DFT results

tetragonal cesium gold hydride (Cs<sub>6</sub>Au<sub>4</sub>H) in No. 128
functional: r²SCAN
unit-cell volume: 899.8 Å³
number of formula units Z: 2
volume per atom: 40.90 Å³

tetragonal titanium indium germanide (Ti<sub>2</sub>InGe) in No. 123
functional: GGA-PBEsol
unit-cell volume (Z = 1): 67.33 Å³

monoclinic Pt<sub>2</sub>Co<sub>4</sub>NiAl<sub>7</sub> intermetallic in No. 6
functional: r²SCAN
unit-cell volume (Z = 1): 173.1 Å³

tetragonal strontium scandium aluminum selenide (SrScAlSe<sub>4</sub>) in No. 125
functional: MACE-MPA-0 (machine-learned potential)
unit-cell volume: 413.7 Å³
number of atoms in the cell: 14

cubic vanadium nickel germanide (V<sub>6</sub>NiGe) in No. 200
functional: r²SCAN
unit-cell volume: 103.3 Å³
number of formula units Z: 1

MoSi2-type FeAl2 in I4/mmm
functional: GGA-PBE
unit-cell volume (Z = 2): 76.71 Å³
volume per atom: 12.78 Å³

tetragonal NaTaO3 in P4/mbm
functional: r²SCAN
unit-cell volume: 118.8 Å³
number of atoms in the cell: 10

monoclinic potassium tungstate (K<sub>2</sub>WO<sub>4</sub>) in No. 12
functional: vdW-DF-cx
unit-cell volume (28 atoms): 514.6 Å³

trigonal lithium gadolinium copper arsenide (LiGdCu<sub>2</sub>As<sub>2</sub>) in No. 164
functional: r²SCAN
unit-cell volume (6 atoms): 99.54 Å³
volume per atom: 16.59 Å³

hexagonal gallium zirconium selenide (Ga<sub>2</sub>ZrSe<sub>4</sub>) in No. 187
functional: HSE
unit-cell volume (7 atoms): 187.8 Å³

2H-tungsten ditelluride in No. 194
functional: r2SCAN+rVV10
unit-cell volume: 154.1 Å³
number of formula units Z: 2
volume per atom: 25.69 Å³

tetragonal CoGa<sub>3</sub> intermetallic in No. 136
functional: r²SCAN
unit-cell volume (Z = 4): 244.3 Å³

orthorhombic scandium iron gallium carbide (ScFe<sub>2</sub>GaC) in No. 63
functional: r²SCAN
unit-cell volume (20 atoms): 262.8 Å³
volume per atom: 13.14 Å³

tetragonal hafnium copper hydride (Hf<sub>3</sub>CuH<sub>4</sub>) in No. 123
functional: r²SCAN
unit-cell volume: 85.60 Å³
number of formula units Z: 1

rhombohedral copper tin antimonide (Cu<sub>2</sub>SnSb<sub>2</sub>) in No. 166
functional: PET-OMat-S (machine-learned potential)
unit-cell volume (hexagonal axes): 323.4 Å³
number of formula units Z: 3
volume per atom: 21.56 Å³

hexagonal TiSiC<sub>2</sub> in No. 186
functional: GGA-PBEsol
unit-cell volume (8 atoms): 92.45 Å³
volume per atom: 11.56 Å³

CaMgSi in Pnma
functional: GGA-PBE
unit-cell volume (Z = 4): 275.2 Å³

tetragonal gadolinium indium germanide (Gd<sub>2</sub>InGe<sub>2</sub>) in No. 127
functional: r²SCAN
unit-cell volume (Z = 2): 233.2 Å³
volume per atom: 23.32 Å³

In2TeS in P21/m
functional: GGA-PBEsol
unit-cell volume (16 atoms): 442.5 Å³

orthorhombic beryllium carbide (Be<sub>2</sub>C<sub>3</sub>) in No. 58
functional: MACE-MPA-0+D3(BJ) (machine-learned potential)
remark: doubtful: it relaxed to a cell whose proportions differ from the given one's by over 8%
unit-cell volume (10 atoms): 79.70 Å³
volume per atom: 7.970 Å³

orthorhombic Zr<sub>3</sub>Co intermetallic in No. 63
functional: r²SCAN
unit-cell volume (Z = 4): 316.6 Å³

In2AlPAs2 in Cm
functional: GGA-PBE
unit-cell volume: 315.9 Å³
number of formula units Z: 2

UCoSn5 in P4/mmm
functional: GGA-PBEsol
unit-cell volume (Z = 1): 152.8 Å³
volume per atom: 21.83 Å³

Ca2CuPt3 in R-3m
functional: HSE
unit-cell volume (hexagonal axes): 328.1 Å³
number of formula units Z: 3

trigonal IrRu<sub>3</sub>Ag<sub>6</sub>Li<sub>2</sub>O<sub>12</sub> in No. 149
functional: r²SCAN
unit-cell volume (24 atoms): 295.4 Å³
volume per atom: 12.31 Å³

ScPdPtZn in F-43m
functional: GGA-PBEsol
unit-cell volume: 247.2 Å³
number of formula units Z: 4

ReRh2 in Cmcm
functional: GGA-PBEsol
unit-cell volume (Z = 4): 164.5 Å³

SiS4 in I-42d
functional: r²SCAN
unit-cell volume: 543.6 Å³
number of atoms in the cell: 20
volume per atom: 27.18 Å³

Cu2Al3 in I4/mmm
functional: r²SCAN
unit-cell volume: 137.5 Å³
number of formula units Z: 2
volume per atom: 13.75 Å³

rhombohedral strontium tin telluride (SrSnTe<sub>2</sub>) in No. 166
functional: r²SCAN
unit-cell volume (hexagonal axes): 426.2 Å³
number of atoms in the cell: 12
volume per atom: 35.52 Å³

tetragonal Cd<sub>2</sub>SCl<sub>2</sub> in No. 122
functional: r²SCAN
unit-cell volume: 470.4 Å³
number of formula units Z: 4

monoclinic barium copper thorium telluride (Ba<sub>2</sub>Cu<sub>2</sub>ThTe<sub>5</sub>) in No. 8
functional: r2SCAN+rVV10
unit-cell volume (20 atoms): 610.0 Å³